Crystal; Symmetry; Method; Result
ErNi2Ge2; I4/mmm; DFT-r2SCAN; resistivity times mean free path along worst axis 12.4 ×10⁻¹⁶ Ω m²
Te3Se; Cmmm; r²SCAN+rVV10; resistivity times mean free path along worst axis 7.16 ×10⁻¹⁶ Ω m²
BaCoPuS3; Cmcm; DFT-r2SCAN; "resistivity times mean free path along worst axis 856 ×10⁻¹⁶ Ω m²; spin polarisation of current 100 %"
MnPt9In2; P4/mmm; DFT-r2SCAN; "resistivity times mean free path along worst axis 13.7 ×10⁻¹⁶ Ω m²; spin polarisation of current 17 %"
La5Sn3N; P63/mcm; DFT-r2SCAN; resistivity times mean free path along worst axis 216 ×10⁻¹⁶ Ω m²
CaMgCd4; C2/m; DFT-r2SCAN; resistivity times mean free path along worst axis 12.5 ×10⁻¹⁶ Ω m²
Ti5NbBi2; P-4m2; DFT-r2SCAN; "resistivity times mean free path along worst axis 27.4 ×10⁻¹⁶ Ω m²; spin polarisation of current 15 %"
Co2RuZnN; P4/mmm; DFT-r2SCAN; resistivity times mean free path along worst axis 20.8 ×10⁻¹⁶ Ω m²
Ca4MgAl2; R-3m; DFT-r2SCAN; resistivity times mean free path along worst axis 39.9 ×10⁻¹⁶ Ω m²
Sr2Au3Ga4Sb; P-4m2; DFT-r2SCAN; resistivity times mean free path along worst axis 47.8 ×10⁻¹⁶ Ω m²
Sc2Pt3Si5; Ibam; DFT-r2SCAN; resistivity times mean free path along worst axis 58.5 ×10⁻¹⁶ Ω m²
Sr3AuIn3; C2/m; DFT-r2SCAN; resistivity times mean free path along worst axis 82.7 ×10⁻¹⁶ Ω m²
HfAu4In; C2/m; DFT-r2SCAN; resistivity times mean free path along worst axis 44.7 ×10⁻¹⁶ Ω m²
SrCuAu; P-6m2; DFT-r2SCAN; resistivity times mean free path along worst axis 23.6 ×10⁻¹⁶ Ω m²
Zr3Cu5Al6; Pmmn; DFT-r2SCAN; "resistivity times mean free path along worst axis 32.0 ×10⁻¹⁶ Ω m²; spin polarisation of current 2 %"
Ni8Pt3Ga; Cm; DFT-r2SCAN; "resistivity times mean free path along worst axis 15.0 ×10⁻¹⁶ Ω m²; spin polarisation of current 46 %"
Y2Rh5ZnB2; P4/mbm; DFT-r2SCAN; resistivity times mean free path along worst axis 22.8 ×10⁻¹⁶ Ω m²
Ti3Ga; I4/mmm; DFT-r2SCAN; resistivity times mean free path along worst axis 35.1 ×10⁻¹⁶ Ω m²
AgPuTiS4; Imma; DFT-r2SCAN; "resistivity times mean free path along worst axis 221 ×10⁻¹⁶ Ω m²; spin polarisation of current 89 %"
AuGeSe3; C2/m; r²SCAN+rVV10; resistivity times mean free path along worst axis 309 ×10⁻¹⁶ Ω m²
Sr2Mg5As3N2; I4/mmm; DFT-r2SCAN; resistivity times mean free path along worst axis 126 ×10⁻¹⁶ Ω m²
Sr2Ir2Ga; C2/c; DFT-r2SCAN; resistivity times mean free path along worst axis 36.2 ×10⁻¹⁶ Ω m²
LaAuSbS; R-3m; r²SCAN+rVV10; resistivity times mean free path along worst axis 312 ×10⁻¹⁶ Ω m²
Mo4ZnGeC2; P-6m2; DFT-r2SCAN; resistivity times mean free path along worst axis 65.7 ×10⁻¹⁶ Ω m²
Sc4HfSb5; Immm; r²SCAN+rVV10; resistivity times mean free path along worst axis 46.7 ×10⁻¹⁶ Ω m²
Ca2PdGa; R3m; r²SCAN+rVV10; resistivity times mean free path along worst axis 16.7 ×10⁻¹⁶ Ω m²
Sr2Pd4Ga3; Cmce; DFT-r2SCAN; resistivity times mean free path along worst axis 27.8 ×10⁻¹⁶ Ω m²
ScTiGe; P-62m; DFT-r2SCAN; "resistivity times mean free path along worst axis 63.5 ×10⁻¹⁶ Ω m²; spin polarisation of current -11 %"
CsRb2ZnF6; P21/c; DFT-r2SCAN; "resistivity times mean free path along worst axis 65.9 ×10⁻¹⁶ Ω m²; spin polarisation of current -100 %"
Ba8RhPt2Au; P2/m; DFT-r2SCAN; resistivity times mean free path along worst axis 102 ×10⁻¹⁶ Ω m²
La3NiAl; P42/mnm; DFT-r2SCAN; "resistivity times mean free path along worst axis 30.7 ×10⁻¹⁶ Ω m²; spin polarisation of current 5 %"
MgPd6In; P-6m2; DFT-r2SCAN; resistivity times mean free path along worst axis 12.1 ×10⁻¹⁶ Ω m²